Fe2Al3 in I4/mmm, (101) surface, ending in half a plane of Al over Al and Fe by r2SCAN meta-GGA => surface energy 2.13 J/m2
tetragonal LiCaO in P42/mmc, (2 0 1) surface by r2SCAN meta-GGA (remark: perhaps lowered by a distortion) => surface energy 0.34 J/m2
cubic Ti2WNi in Fm-3m, (3 3 1) surface, spin-unpolarized by DFT (PBEsol) => surface energy 2.72 J/m2
monoclinic La2RhIrO6 in C2/m, (1 0 1) surface by r2SCAN meta-GGA => surface energy 1.43 J/m2
monoclinic TiIrZn2 in P21/m, (1 0 0) surface, film 9.9 angstroms in thickness by r2SCAN meta-GGA => surface energy 1.43 J/m2
Ru2Rh in P-3m1, (10-11) surface, 9.2 Å film by r2SCAN meta-GGA => surface energy 2.99 J/m2
orthorhombic Nb3SiC in Cmcm, (1 3 0) surface, Si-terminated, with Nb beneath by r2SCAN meta-GGA => surface energy 1.95 J/m2
hexagonal CdTa2N3 in P63/mcm, (0001) surface by r2SCAN meta-GGA => surface energy 0.82 J/m2
rhombohedral V3Tc3MnRu in R-3m, (21-31) surface by r2SCAN meta-GGA => surface energy 3.11 J/m2
Cu16GaB15Se32 in I-4, (101) surface by r2SCAN meta-GGA => surface energy 0.45 J/m2
monoclinic silica in P21/c, (0 0 1) surface, film 12.3 angstroms in thickness by DFT (PBEsol) => surface energy 0.55 J/m2 [measured: SiO2 (amorphous): mean surface energy 0.259 J/m² (296 K, surface enthalpy, dried precipitated silica gel, heat of solution calorimetry)]
Co3Ni8 in C2/m, (31-2) surface by r2SCAN meta-GGA => surface energy 2.20 J/m2